Calculated properties

r2SCAN+rVV10 predicts that GaSn2As in I-42d has a unit cell volume (Z = 4) of 459.7 Å³ and a volume per atom of 28.73 Å³.
DFT (PBE) gives Mg2MnCo3 in P63/mmc, no. 194 a unit-cell volume (12 atoms) of 160.4 Å³.
PET-MAD-S 1.6 (machine-learned potential) gives BaSrCa4P4 in C2/m, no. 12 a unit cell volume of 596.2 Å³ and a number of atoms in the cell of 20.
SevenNet-l3i5 (machine-learned potential) gives Sc2GaAlO6 in P-6m2, no. 187 a conventional cell volume (10 atoms) of 109.7 Å³.